First-principles data

- Nb5Ni intermetallic (P4/mmm): DFT (r2SCAN) lowest optical phonon at the zone centre (negative if imaginary) 62.88 cm⁻¹
- CoCuPd8 intermetallic (Cmmm), under an applied pressure of 6 GPa: SevenNet-0 (machine-learned potential) lowest optical phonon at the zone centre (negative if imaginary) 84.92 cm⁻¹
- Pb5SSe3Te (I4mm), [001] axis strained uniaxially by -2.25%: hybrid DFT (HSE06) lowest optical phonon at the zone centre (negative if imaginary) -66.35 cm⁻¹
- Au3VTe4 (gold vanadium telluride) (P-43m): DFT (r2SCAN) lowest optical phonon at the zone centre (negative if imaginary) 33.31 cm⁻¹, mean lattice thermal conductivity at 300 K 2.044 W/(m K), mean lattice thermal conductivity at 300 K with a single isotope of each element 2.051 W/(m K)
- Sr6AlFeO2 (Fm-3m): DFT (r2SCAN) (remark: doubtful: the run may have ended in a false, metastable or unconverged electronic or spin state) lowest optical phonon at the zone centre (negative if imaginary) -105.3 cm⁻¹
- MgZrIrCu intermetallic (F-43m): PET-OMat-S (machine-learned potential) lowest optical phonon at the zone centre (negative if imaginary) 104.7 cm⁻¹
- CdAl2O4 (cadmium aluminate) (Pnma): SevenNet-0 (machine-learned potential) lowest optical phonon at the zone centre (negative if imaginary) 65.41 cm⁻¹
- AgZn2Ga intermetallic (R3m): DFT (PBEsol) lowest optical phonon at the zone centre (negative if imaginary) 56.12 cm⁻¹